Simulation summary

We ran PBEsol on BaCaMg2 (C2/m) and found that its unit-cell volume is 275.6 Å³ and its number of formula units Z is 2.
We ran PET-OMat-S (machine-learned potential) on Mn2Ag5Ga (Pbam) (remark: not the ground state) and found that its unit-cell volume is 272.6 Å³ and its number of atoms in the cell is 16.
When Cs2ZrSnTe4 (P2/c) is calculated with r2SCAN+rVV10, the unit-cell volume is 604.0 Å³, the number of formula units Z is 2 and the volume per atom is 37.75 Å³.
When LiIrS2 (R-3m) is calculated with WC, the unit-cell volume (hexagonal axes, Z = 3) is 190.0 Å³.